DFT results

Ni2MnCu (C2/c, #15)
functional: r2SCAN+rVV10
remark: not the ground state
total magnetic moment per formula unit: 4.97 μB

Cu2O (Cccm)
functional: r2SCAN+U+rVV10
total magnetic moment per formula unit: 0.00 μB

PdH2S4O14 (P2_1/c, #14)
functional: r2SCAN+rVV10
net moment per formula unit: 2.00 μB

BaGdPt2 (Pmmn)
functional: r2SCAN meta-GGA
remark: the magnetic order is undecided
net magnetic moment per formula unit: 7.25 μB

VAl3O6 (R3, #146)
functional: rSCAN
remark: other calculations of this phase find no net moment
total magnetic moment: 2.0 μB per formula unit

Bi2O3 (Cmc2_1, #36)
functional: r2SCAN+rVV10
total magnetic moment per formula unit: 0.00 μB

KNO3 (P31)
functional: DFT (PBE)
net magnetic moment: 0.00 μB per formula unit

VRuIr6 (Pm-3m, #221)
functional: r2SCAN meta-GGA
remark: the magnetic order is undecided
magnetic moment per formula unit: 0.47 μB

BaSrMgReO6 (F-43m)
functional: LAK
remark: another spin order may be lower
total spin moment: 1.0 μB per formula unit

TiMnAl2 (P4/mmm)
functional: DFT (PBEsol)
total magnetic moment: 2.41 μB per formula unit

Zr7CuC6 (R-3, #148)
functional: r2SCAN meta-GGA
net moment: 0.00 μB/formula unit

KZn4P3 (P4/mmm, #123)
functional: r2SCAN meta-GGA
total magnetic moment per formula unit: 0.00 μB

CeCrS3 (Pnma, #62)
functional: DFT (PBEsol)
remark: doubtful
magnetic moment: 3.60 μB/formula unit

alpha-MnAs (P63/mmc)
functional: DFT (PBE)
total spin moment per formula unit: 2.9 μB

MgNi2Si (Fm-3m, #225)
functional: r2SCAN meta-GGA
net moment per formula unit: 0.00 μB

alpha-MoCl3
functional: r2SCAN+U+rVV10
magnetic moment: 0.00 μB per formula unit

Ga2GeSe (I-42d, #122)
functional: r2SCANh
net magnetic moment per formula unit: 0.00 μB

Nb8Mo (Fmmm, #69)
functional: r2SCAN+rVV10
total spin moment: 0.00 μB/formula unit

RaHfO3 (Pm-3m)
functional: HSE06 hybrid DFT
net magnetic moment: 0.00 μB per formula unit

CdGa2O4 spinel
functional: r2SCAN+rVV10
net magnetic moment per formula unit: 0.00 μB

Mg5TiAl2 (C222, #21)
functional: DFT (PBEsol)
remark: another spin order may be lower
net magnetic moment per formula unit: 1.00 μB

Mn2Au4Cu3 (C2/m, #12)
functional: HISS
total magnetic moment per formula unit: 9.23 μB

rutile CrO2 (P42/mnm)
functional: r2SCAN meta-GGA
total magnetic moment per formula unit: 2.00 μB

MnFe4Si3 (Im-3m)
functional: r2SCAN meta-GGA
net magnetic moment: 3.00 μB/formula unit

CrAu3 (Pm-3m, #221)
functional: WC
total magnetic moment: 4.51 μB/formula unit

Sr6Ni3O10 (Immm, #71)
functional: r2SCAN meta-GGA
remark: the magnetic order is undecided
net magnetic moment per formula unit: 2.07 μB

CsCdPdBr6 (C2, #5)
functional: r2SCAN+rVV10
net magnetic moment: 1.00 μB per formula unit

Rb2S2 (Immm)
functional: r2SCAN+rVV10
net magnetic moment: 0.00 μB/formula unit

NbZn2Ga (P4/mmm, #123)
functional: r2SCAN+rVV10
net moment per formula unit: 0.00 μB

PrVGe3 (P6_3/mmc, #194)
functional: r2SCAN meta-GGA
remark: 4f moments left out
net magnetic moment per formula unit: 0.00 μB

PaON (P4/nmm, #129)
functional: r2SCAN+rVV10
net magnetic moment per formula unit: 0.00 μB

Ca4TiO5 (P1, #1)
functional: r2SCAN+U
net moment: 0.25 μB per formula unit